Simulation summary

According to r2SCAN+rVV10, CrSiTe4 in C2/m has a calculated bandgap in the monolayer limit of 0.00 eV.